First-principles data

With PBEsol, we obtain for Mn2Ir5Rh5 (space group No. 47) a longest Mn bond length in the first coordination shell of 2.675 Å.